Calculations on BaYCuTe3 (barium yttrium copper telluride) (Cmcm, #63) (temp. 600 K) with r2SCAN+rVV10 yield a median speed (heat carriers along the best direction) of 1.5 km/s and a median lifetime (heat carriers along the best direction) of 4.9 ps.
Calculations on RbNa2UCl6 (rubidium sodium uranium chloride) (R3, #146) with r2SCAN+U yield a site moments (U) of 2.72 μB.
With r2SCAN+rVV10 shifted to the HSE06 gap, we obtain for CsRbGeSe2S (C2/m, #12) an onset of direct absorption at 1 per μm of 3.25 eV, a calculated onset above band gap of 0.30 eV, an onset of direct absorption at 10 per μm of 3.78 eV, a direct absorption at 589 nm of 0.00 per μm and an efficiency of an ideal solar cell 0.5 μm thick by direct absorption of 2.3 %.
With r²SCAN, we obtain for Zr4SiC2S (P-6m2, #187) a states at the Fermi level per eV per atom of its element (Zr 4d) of 0.57, a states at the Fermi level per eV per atom of its element (Si 3p) of 0.53, a states at the Fermi level per eV per atom of its element (C 2p) of 0.11 and a states at the Fermi level per eV per atom of its element (S 3p) of 0.068.
Calculations on KBrCl2 (R-3m, #166) (+4.5% shear deformation between [1-100] and [0001]) with r²SCAN yield a static permittivity of 6.
Calculations on KTlCu4Nb2S8 (Pm) (+1% biaxial strain in the (100) plane) with GGA-PBEsol yield a mean electronic relative permittivity of 6.347 and a long-wavelength refractive index (mean over directions) of 2.519.
Calculations on RbCrBr3 (rubidium chromium bromide) (P-1, #2) with r2SCAN+U+rVV10 yield an energy of formation of -1.4 eV/atom.
With r2SCAN+rVV10, we obtain for FrYbSe2 (francium ytterbium selenide) (R-3m, #166) a sizes of spin moments (with spin-orbit coupling, Yb) of 0.61 μB.
With HSE, we obtain for intermetallic La3Ru2Pb3 (C2/m, #12) a bulk modulus of 67 GPa.
Calculations on Cs2GaAlSe4 (cesium gallium aluminum selenide) (C2, #5) with r2SCAN+rVV10 yield a field gradient Vzz (Ga) of -1.03 ×10²¹ V/m², a field gradient's asymmetry (Ga) of 0.01, a quadrupole coupling size (Ga) of 4.27 MHz, a highest NQR line (Ga) of 2.14 MHz, a field gradient Vzz (Al) of -0.22 ×10²¹ V/m² and a field gradient's asymmetry (Al) of 0.02.
Calculations on intermetallic Mo2CoIr5 (Amm2, #38) with r²SCAN yield a states at the Fermi level of 0.64 per eV per atom.
Calculations on P21/c ZnAs2(010) on I4/mmm Nd2O2Te(103) with r2SCAN+rVV10 yield a work of separation of 0.50 J/m², a shortest distance across of 3.23 Å and an interface dipole of 0.45 eV.
With MACE-MPA-0 (machine-learned potential), we obtain for TaHfInC (tantalum hafnium indium carbide) (P-3m1, #164) a shear modulus (Hill average) of 92.39 GPa, a Young's modulus (Hill average) of 233.0 GPa, an elastic constant C11 of 299.4 GPa, an elastic constant C12 of 101.2 GPa, an elastic constant C13 of 97.28 GPa and an elastic constant C33 of 275.0 GPa.
Calculations on a Cu interstitial defect (Cu_{i}) in 4H-SiC (P63mc, #186) with a hydrogen-like model (on r2SCAN's band mass) (remark: a hydrogen-like estimate) yield a defect's donor level by DD-RSH-CAM, below the conduction-band bottom of 0.05 eV and a defect's deepest level by DD-RSH-CAM, from the nearer band edge of 0.05 eV.
Calculations on p-type carriers in Ba8Bi4O17 (barium bismuth oxide) (P1, #1) with r2SCAN + spin-orbit coupling (remark: The undoped crystal's own electrons and holes change the coefficient by 10 μV/K or more up to 10¹⁸ per cm³ at 900 K, and the second set's often at heavier doping and lower temperature too. Those values hang on the gap, and on giving electrons and holes the same relaxation time. r2SCAN usually makes a gap too narrow. HSE06 gives these bands a gap of 1.60 eV) yield a highest power factor over relaxation time (300 K) of 4.2 ×10¹⁰ W/(m K² s), a highest power factor over relaxation time (600 K) of 7.6 ×10¹⁰ W/(m K² s) and a highest power factor over relaxation time (900 K) of 10 ×10¹⁰ W/(m K² s).
With r2SCAN + spin-orbit coupling, we obtain for IrSbAs (P21/c) (remark: The undoped crystal's own electrons and holes change the coefficient by 10 μV/K or more up to 10¹⁸ per cm³ at 900 K, and the second set's often at heavier doping and lower temperature too. Those values hang on the gap, and on giving electrons and holes the same relaxation time. r2SCAN usually makes a gap too narrow. HSE06 gives these bands a gap of 1.22 eV) a undoped conductivity over relaxation time (600 K) of 0.0016 ×10¹⁸ per Ω m s and a undoped conductivity over relaxation time (900 K) of 0.064 ×10¹⁸ per Ω m s.